{"formula": "CuSnBiSe3", "sg": "P21/m", "case": "neutral Sn vacancy, 24-atom cell", "xc": "DFT-PBEsol", "remark": "doubtful", "total spin moment per cell [μB]": 0.156, "largest single-site spin moment (m_max) [μB]": 0.019}
{"formula": "Ruddlesden–Popper Sr3Ti2O7", "sg": "I4/mmm", "case": "Mg substituting for Ti, 1 in 8", "xc": "DFT-r2SCAN", "total spin moment per cell [μB]": 2, "largest single-site spin moment (m_max) [μB]": 0.363}
{"formula": "CuGa2AsSe2", "sg": "No. 119", "case": "Bi_Se, 1 out of 10", "xc": "mBEEF", "total spin moment per cell [μB]": 0.995, "largest single-site spin moment (m_max) [μB]": 0.202}
{"formula": "chalcopyrite MgGeP2", "case": "Ta_Mg, dopant: Ta, 10%", "xc": "DFT-r2SCAN", "total spin moment per cell [μB]": 1, "largest single-site spin moment (m_max) [μB]": 0.436}
{"formula": "MgPbSnSe3", "sg": "P3m1", "case": "Ga substituting for Sn, 1 in 4", "xc": "AK13", "remark": "doubtful: the moment doesn't fit the electron count, so bands are partly filled on this k-mesh", "total spin moment per cell [μB]": 0.888, "largest single-site spin moment (m_max) [μB]": 0.228}
{"formula": "TiMnIrSn", "sg": "No. 216", "case": "Ir_Sn^{×}, 32 atoms per supercell", "xc": "LAK", "remark": "doubtful: the moment doesn't fit the electron count, so bands are partly filled on this k-mesh", "total spin moment per cell [μB]": 27.18, "largest single-site spin moment (m_max) [μB]": 3.723}
{"formula": "hexagonal InGaO3", "sg": "P63/mmc", "case": "As substituting for O (4-fold site), 1 in 18", "xc": "DFT-r2SCAN", "total spin moment per cell [μB]": 1, "largest single-site spin moment (m_max) [μB]": 0.318}
{"formula": "Li2TiN2", "sg": "No. 164", "case": "H_i^{×}, 45 atoms per supercell", "xc": "r²SCAN+SOC", "total spin moment per cell [μB]": 1, "largest single-site spin moment (m_max) [μB]": 0.225, "largest magnitude of the atomic orbital moment μ_L [μB]": 0.001}
{"formula": "PbB2ZrO6", "sg": "R-3", "case": "Bi substituting for Pb, 1 in 7", "xc": "DFT (LDA)", "total spin moment per cell [μB]": 0.999, "largest single-site spin moment (m_max) [μB]": 0.477}
{"formula": "Hf2TiGeO8", "sg": "Pmmm", "case": "neutral Hf vacancy (site 1 of 2), 36-atom cell", "xc": "r²SCAN+D3(BJ)", "total spin moment per cell [μB]": 4, "largest single-site spin moment (m_max) [μB]": 0.618}
{"formula": "cubic BaZrO3", "case": "Na_Zr, 1 out of 8", "xc": "DFT-HSE06", "remark": "doubtful", "total spin moment per cell [μB]": 3}
{"formula": "MgBi2F12", "sg": "P-1", "case": "O substituting for F (site 4 of 6), 1 in 24", "xc": "rVV10", "total spin moment per cell [μB]": 1, "largest single-site spin moment (m_max) [μB]": 0.868}